DFT results

- MgCdTe2 (No. 160): r²SCAN+rVV10 cell volume V (hexagonal axes, 12 atoms) 407.8 Å³
- In2Fe2STe3 (No. 156): r²SCAN+D3(BJ) volume of the unit cell 233.8 Å³, number of formula units Z 1
- Cu2SnS3 (dicopper tin trisulfide) (No. 36): DFT (r2SCAN) conventional cell volume 479.6 Å³, number of formula units Z 4
- Ca2BeN2 (No. 139): DFT (r2SCAN) cell volume 144.5 Å³, number of formula units Z 2, volume per atom 14.45 Å³
- KGa3Br8 (No. 12): r²SCAN+rVV10 conventional cell volume (24 atoms) 822.0 Å³, volume per atom 34.25 Å³
- Al3InAs4 (P-43m): SevenNet-l3i5 (machine-learned potential) unit cell volume 200.5 Å³, number of formula units Z 1
- GaAlTeO6 (No. 113): PET-MAD-S 1.6 (machine-learned potential) volume of the unit cell (18 atoms) 180.7 Å³
- HfTi3O8 (P2): DFT (PBEsol) conventional cell volume 127.5 Å³, number of atoms in the cell 12
- La7YO12 (No. 6): DFT (PBEsol) unit cell volume (20 atoms) 302.4 Å³
- Ga4NPAs2 (P-4m2): GFN1-xTB (tight binding) cell volume V 163.0 Å³, number of atoms in the cell 8, volume per atom 20.37 Å³
- LaVO3 (lanthanum vanadite) (No. 62): r²SCAN+U unit cell volume 242.8 Å³, number of atoms in the cell 20
- m-hafnium oxide: DFT (r2SCAN) conventional cell volume 138.5 Å³, number of formula units Z 4
- CaSi2 (P42/mnm): DFT (r2SCAN) unit cell volume (6 atoms) 191.1 Å³
- CdZnSe2 (No. 156): DFT (PBE) unit cell volume 105.9 Å³, number of formula units Z 1, volume per atom 26.48 Å³
- Sr2TeI2 (No. 166): rVV10 cell volume V (hexagonal axes, 15 atoms) 629.3 Å³
- Zn2GeSiBiSb3 (No. 1): PET-OMAD-S (machine-learned potential) conventional cell volume 226.0 Å³, number of atoms in the cell 8
- KBaPS4 (No. 62): r²SCAN+rVV10 unit cell volume 765.8 Å³, number of atoms in the cell 28
- CsRbGa2S4 (No. 5): DFT (r2SCAN) conventional cell volume (16 atoms) 484.3 Å³
- Li4Nb4SO7 (No. 8): MACE-MPA-0+D3(BJ) (machine-learned potential) cell volume (Z = 2) 337.6 Å³
- AgCu2Sn (No. 6): PBE+D3(BJ) cell volume V (8 atoms) 126.1 Å³, volume per atom 15.77 Å³
- RhAsSe (No. 198): DFT (r2SCAN) volume of the unit cell 212.7 Å³, number of formula units Z 4, volume per atom 17.73 Å³
- Sc6As3TeSe2 (No. 12): DFT (r2SCAN) unit cell volume 512.3 Å³, number of atoms in the cell 24
- Cd2SeTe (P3m1): DFT (LDA) cell volume V (4 atoms) 118.9 Å³, volume per atom 29.72 Å³
- L12 LuPd3: DFT (r2SCAN) unit cell volume (4 atoms) 66.40 Å³